{"formula": "film of R-3m RbErO2(10-14) on P21/c La2SiO5(100)", "xc": "r2SCAN+rVV10 with HSE06 band edges", "remark": "4f levels left out", "valence band step from La2SiO5 to RbErO2 [eV]": 0.56, "conduction band step from La2SiO5 to RbErO2 [eV]": -0.59}
{"formula": "Pnma Ca2Sn(001) on Pcca BiGaO3(001), fit 2", "xc": "r2SCAN+rVV10 with HSE06 band edges", "valence band step from BiGaO3 to Ca2Sn [eV]": 2.92, "conduction band step from BiGaO3 to Ca2Sn [eV]": 0.360}
{"formula": "film of R-3m RbHoS2(10-14) on R-3m RbSmS2(10-14)", "xc": "r2SCAN+rVV10 with HSE06 band edges", "remark": "4f levels left out", "valence band step from RbSmS2 to RbHoS2 [eV]": 0.00, "conduction band step from RbSmS2 to RbHoS2 [eV]": 0.07}
{"formula": "film of R-3m KLaO2(0001) on Pna21 MgSiN2(100)", "xc": "r2SCAN+rVV10 with HSE06 band edges", "valence band step from MgSiN2 to KLaO2 [eV]": 2.81, "conduction band step from MgSiN2 to KLaO2 [eV]": 2.35}
{"formula": "film of P21/c Ca3WO6(010) on Pnnm OsSb2(110)", "xc": "r2SCAN+rVV10 with HSE06 band edges", "valence band step from OsSb2 to Ca3WO6 [eV]": -2.71, "conduction band step from OsSb2 to Ca3WO6 [eV]": 1.02}
{"formula": "film of Fm-3m TbN(100) on Pnma CaH2(100)", "xc": "r2SCAN+rVV10 with HSE06 band edges", "remark": "4f levels left out", "valence band step from CaH2 to TbN [eV]": 1.31, "conduction band step from CaH2 to TbN [eV]": -2.09}
{"formula": "film of F-43m AlP(110) on I-42d CuGaSe2(110), fit 2", "xc": "r2SCAN+rVV10 with HSE06 band edges", "remark": "this method missed its lab check", "valence band step from CuGaSe2 to AlP [eV]": -0.71, "conduction band step from CuGaSe2 to AlP [eV]": 0.19}
{"formula": "Fm-3m KF(100) on F-43m BN(100), fit 2", "xc": "r2SCAN+rVV10 with HSE06 band edges", "valence band step from BN to KF [eV]": -6.31, "conduction band step from BN to KF [eV]": -3.70}
{"formula": "Fm-3m SnTe(100) on P63/mmc BN(0001), fit 2", "xc": "r2SCAN+rVV10 with HSE06 band edges", "valence band step from BN to SnTe [eV]": 2.83, "conduction band step from BN to SnTe [eV]": -2.44}
{"formula": "film of Fm-3m CaO(100) on Fm-3m Li2O(111)", "xc": "r2SCAN+rVV10 with HSE06 band edges", "valence band step from Li2O to CaO [eV]": 0.338, "conduction band step from Li2O to CaO [eV]": -1.02}
{"formula": "film of Pm-3m KNiF3(100) on P4/nmm Bi2OS2(001)", "xc": "r2SCAN+rVV10 with HSE06 band edges", "valence band step from Bi2OS2 to KNiF3 [eV]": -1.76, "conduction band step from Bi2OS2 to KNiF3 [eV]": 3.55}
{"formula": "P63/mmc TlInS2(0001) on P63/mmc MoS2(0001)", "xc": "r2SCAN+rVV10 with HSE06 band edges", "valence band step from MoS2 to TlInS2 [eV]": 1.26, "conduction band step from MoS2 to TlInS2 [eV]": 0.60}
{"formula": "Pmc21 ScAlN2(010) [wurtzite (10-10)] on Cmc21 Si2N2O(110)", "xc": "r2SCAN+rVV10 with HSE06 band edges", "valence band step from Si2N2O to ScAlN2 [eV]": 0.303, "conduction band step from Si2N2O to ScAlN2 [eV]": -2.14}
{"formula": "I-42d AgGaTe2(110) on I-42d CuInTe2(110)", "xc": "r2SCAN+rVV10 with HSE06 band edges", "remark": "not checked against measurements", "valence band step from CuInTe2 to AgGaTe2 [eV]": -0.12, "conduction band step from CuInTe2 to AgGaTe2 [eV]": 0.11}
{"formula": "Fm-3m NaCl(100) on F-43m ZnTe(100)", "xc": "r2SCAN+rVV10 with HSE06 band edges", "valence band step from ZnTe to NaCl [eV]": -3.78, "conduction band step from ZnTe to NaCl [eV]": 0.867}
{"formula": "film of R-3 ZnPtF6(01-12) on P63mc ZnO(10-10)", "xc": "r2SCAN+rVV10 with HSE06 band edges", "valence band step from ZnO to ZnPtF6 [eV]": -1.21, "conduction band step from ZnO to ZnPtF6 [eV]": 0.538}
{"formula": "film of P-4m2 AlInAs2(112) [zincblende (110)] on I-42d ZnGeAs2(110), fit 2", "xc": "DFT-HSE06", "remark": "not checked against measurements", "valence band step from ZnGeAs2 to AlInAs2 [eV]": -0.17, "conduction band step from ZnGeAs2 to AlInAs2 [eV]": 0.20}
{"formula": "F-43m InSb(110) on Pmn21 AgCd2GaS4(100)", "xc": "r2SCAN+rVV10 with HSE06 band edges", "valence band step from AgCd2GaS4 to InSb [eV]": 1.59, "conduction band step from AgCd2GaS4 to InSb [eV]": -0.549}
{"formula": "P21/c Pb2O3(100) on Cmce P(010)", "xc": "r2SCAN+rVV10 with HSE06 band edges", "valence band step from P to Pb2O3 [eV]": -1.46, "conduction band step from P to Pb2O3 [eV]": 0.14}
{"formula": "film of F-43m GaAs(110) on Pbam Bi2Al4O9(010)", "xc": "r2SCAN+rVV10 with HSE06 band edges", "valence band step from Bi2Al4O9 to GaAs [eV]": 2.59, "conduction band step from Bi2Al4O9 to GaAs [eV]": 0.0360}
{"formula": "P-4m2 InGaP2(100) [zincblende (110)] on P-4m2 AlInAs2(112) [zincblende (110)], fit 3", "xc": "r2SCAN+rVV10", "remark": "not checked against measurements", "valence band step from AlInAs2 to InGaP2 [eV]": -0.19, "conduction band step from AlInAs2 to InGaP2 [eV]": 0.06}
{"formula": "film of P-3m1 Cs2PtC2(10-10) on Pnma LaScO3(100)", "xc": "r2SCAN+rVV10 with HSE06 band edges", "valence band step from LaScO3 to Cs2PtC2 [eV]": 3.79, "conduction band step from LaScO3 to Cs2PtC2 [eV]": -0.53}
{"formula": "film of P-43m Cu3TaTe4(100) on C2/m Ga2O3(100)", "xc": "r2SCAN+rVV10 with HSE06 band edges", "valence band step from Ga2O3 to Cu3TaTe4 [eV]": 3.15, "conduction band step from Ga2O3 to Cu3TaTe4 [eV]": 0.614}
{"formula": "R-3m NaTlO2(10-14) on R-3m LiCoO2(0001)", "xc": "r2SCAN+rVV10 with HSE06 band edges", "valence band step from LiCoO2 to NaTlO2 [eV]": -0.30, "conduction band step from LiCoO2 to NaTlO2 [eV]": -2.73}